Compound, Space group, Functional, Result
Mn6Ge5, C2/m, r²SCAN, resistivity times mean free path along worst axis 37.5 ×10⁻¹⁶ Ω m²; spin polarisation of current 7 %
AlZr4N3, P63/mmc, r²SCAN, resistivity times mean free path along worst axis 29.9 ×10⁻¹⁶ Ω m²
Sc8CP3Te4, R-3m, r²SCAN, resistivity times mean free path along worst axis 63.3 ×10⁻¹⁶ Ω m²
TbCuIn, P-62m, r²SCAN, resistivity times mean free path along worst axis 40.2 ×10⁻¹⁶ Ω m²
Ti2CoPd9, P4/mmm, r²SCAN, resistivity times mean free path along worst axis 38.7 ×10⁻¹⁶ Ω m²
V3W2Ru, P4/mmm, r²SCAN, resistivity times mean free path along worst axis 10.3 ×10⁻¹⁶ Ω m²
Ti2NbV2B6, Cmmm, r²SCAN, resistivity times mean free path along worst axis 30.3 ×10⁻¹⁶ Ω m²
Pd7InBi2As2, C2/m, r²SCAN, resistivity times mean free path along worst axis 37.2 ×10⁻¹⁶ Ω m²
3R-CaGe2, R-3m, r²SCAN, resistivity times mean free path along worst axis 85.8 ×10⁻¹⁶ Ω m²
Ca5Sn3, I4/mcm, r²SCAN, resistivity times mean free path along worst axis 65.5 ×10⁻¹⁶ Ω m²; spin polarisation of current -6 %
ordered LaIr2Sn1.5Ge0.5, P-4m2, r²SCAN, resistivity times mean free path along worst axis 56.8 ×10⁻¹⁶ Ω m²
Ir2PdAl3, P4/mmm, r²SCAN, resistivity times mean free path along worst axis 20.1 ×10⁻¹⁶ Ω m²
Zr3Ta4, I4/mmm, r²SCAN, resistivity times mean free path along worst axis 19.0 ×10⁻¹⁶ Ω m²
Ba4Rh3C5, C2/m, r²SCAN, resistivity times mean free path along worst axis 303 ×10⁻¹⁶ Ω m²
CaTa2Ir2, I4/mmm, r²SCAN, resistivity times mean free path along worst axis 19.6 ×10⁻¹⁶ Ω m²
Mo4FeB3, I4/mcm, r²SCAN, resistivity times mean free path along worst axis 18.5 ×10⁻¹⁶ Ω m²
TiPd5, Cmmm, r²SCAN, resistivity times mean free path along worst axis 17.2 ×10⁻¹⁶ Ω m²
Ba3Bi2Sb4, C2/m, r²SCAN+rVV10, resistivity times mean free path along worst axis 190 ×10⁻¹⁶ Ω m²
MgAg8Ga2, C2/m, r²SCAN, resistivity times mean free path along worst axis 13.5 ×10⁻¹⁶ Ω m²
Ca7Ag3N2, Cmmm, r²SCAN, resistivity times mean free path along worst axis 36.3 ×10⁻¹⁶ Ω m²
Ta5Ga2Sn, Fmmm, r²SCAN, resistivity times mean free path along worst axis 23.6 ×10⁻¹⁶ Ω m²
CuAu4Zn4, I4/mmm, r²SCAN, resistivity times mean free path along worst axis 9.89 ×10⁻¹⁶ Ω m²
NiPd2As4, C2/m, r²SCAN, resistivity times mean free path along worst axis 18.2 ×10⁻¹⁶ Ω m²
In5Ga2Sn5, C2/m, r²SCAN, resistivity times mean free path along worst axis 12.6 ×10⁻¹⁶ Ω m²
ScMgAg4, C2/m, r²SCAN, resistivity times mean free path along worst axis 13.5 ×10⁻¹⁶ Ω m²
Sc3Rh5, Cmmm, r²SCAN, resistivity times mean free path along worst axis 15.5 ×10⁻¹⁶ Ω m²
SrMg3Cu, P21/m, r²SCAN, resistivity times mean free path along worst axis 20.7 ×10⁻¹⁶ Ω m²
HfTi2Ni3PdAs4, Pm, r²SCAN, resistivity times mean free path along worst axis 184 ×10⁻¹⁶ Ω m²
Bi2AsS, R-3m, r²SCAN+rVV10, resistivity times mean free path along worst axis 14.8 ×10⁻¹⁶ Ω m²
Y3SbS2, P-3m1, r²SCAN, resistivity times mean free path along worst axis 34.8 ×10⁻¹⁶ Ω m²
La3Pd3Si, C2/m, r²SCAN, resistivity times mean free path along worst axis 36.5 ×10⁻¹⁶ Ω m²
MgIn8Sn2, C2/m, r²SCAN, resistivity times mean free path along worst axis 27.5 ×10⁻¹⁶ Ω m²